First-principles data

Mg2 Pt3 Si5 (#36) by DFT-r2SCAN => theoretical energy gap 0.00 eV